DFT results

At the PBEsol+SOC level, CoAg5 (P4/mmm) (remark: another spin order may be lower) shows a total spin moment of 1.76 μB per formula unit.
According to PBEsol, orthorhombic MnFe2 (#69) (remark: another spin order may be lower) has a total spin moment of 5.11 μB per formula unit.
According to HSEsol, orthorhombic BaCu2SiSe4 (#40) has a total spin moment of 0.00 μB per formula unit.
According to r2SCAN+U, monoclinic BaCr2RuO6 (#10) has a total spin moment of 1.0 μB per formula unit.
According to r2SCAN+rVV10, monoclinic Tl2Pt3SeS3 (#8) has a total spin moment of 0.00 μB per formula unit.
According to r2SCAN, hexagonal Ba3Ir(CN)3 (#174) has a total spin moment of 0.88 μB per formula unit.
According to r2SCAN, SrCa2WO6 (P-1) has a total spin moment of 0.00 μB per formula unit.
At the r2SCAN level, TiCu5 (F-43m) shows a total spin moment of 0.00 μB per formula unit.
According to r2SCAN, LaRu5 (P6/mmm) has a total spin moment of 4.87 μB per formula unit.
At the r2SCAN level, cubic GdLaPd4 (#216) (remark: another spin order may be lower) shows a total spin moment of 7.11 μB per formula unit.
According to optB86b-vdW, trigonal CaAuI (#164) has a total spin moment of 0.00 μB per formula unit.
According to PBEsol, tetragonal Ni4MnFe3 (#139) has a total spin moment of 11.79 μB per formula unit.
At the r2SCAN+U level, tetragonal NaPuF4 (#123) shows a total spin moment of 0.00 μB per formula unit.
At the PBE+U level, MgFeZn8O10 (P1) (remark: another spin order may be lower) shows a total spin moment of 4.0 μB per formula unit.
According to r2SCAN, cubic Sc12Ni6Ag (#204) has a total spin moment of 3.36 μB per formula unit.
According to r2SCAN, orthorhombic Li4BaAl2P4 (#71) has a total spin moment of 0.00 μB per formula unit.
According to r2SCAN, MoCo10B3 (Fm-3m) has a total spin moment of 10.90 μB per formula unit.
At the r2SCAN level, tetragonal HfCoNiIn (#119) (remark: another spin order may be lower) shows a total spin moment of 1.96 μB per formula unit.
At the vdW-DF-cx level, Tl2MnBr4Cl2 (I4/mmm) (remark: other calculations of this phase find no net moment) shows a total spin moment of 3.00 μB per formula unit.
At the r2SCAN level, orthorhombic Ni5Pt2Sb (#69) shows a total spin moment of 2.68 μB per formula unit.
At the PBE+U level, triclinic K4Co3O5 (#2) shows a total spin moment of 0.00 μB per formula unit.
At the LDA level, rutile molybdenum dioxide shows a total spin moment of 1.22 μB per formula unit.
According to HSE12s, BaCeGe2 (Cmcm) (remark: another spin order may be lower) has a total spin moment of 1.65 μB per formula unit.
At the r2SCAN level, Sr7LaMnNb15O48 (P1) (remark: the magnetic order is undecided) shows a total spin moment of 3.00 μB per formula unit.
At the r2SCAN+U level, BaMnO2 (I-42d) shows a total spin moment of 0.00 μB per formula unit.
According to LDA, galaxite (manganese aluminum oxide) (remark: not the ground state) has a total spin moment of 5.00 μB per formula unit.
At the r2SCAN level, CsMo3O8 (P-3m1) shows a total spin moment of 0.00 μB per formula unit.
According to r2SCAN, rhombohedral PdGeF6 (#148) has a total spin moment of 0.00 μB per formula unit.
At the r2SCAN+rVV10 level, YInSe3 (Cmc21) shows a total spin moment of 0.00 μB per formula unit.
At the r2SCAN+rVV10 level, monoclinic Cd6Te5S (#8) shows a total spin moment of 0.00 μB per formula unit.
At the r2SCAN+D4 level, B20 iron germanide (#198) (remark: in its own antiferromagnetic order) shows a total spin moment of 0.00 μB per formula unit.
According to r2SCAN, tetragonal Ba2Ti2Fe2As4O (#139) has a total spin moment of 1.25 μB per formula unit.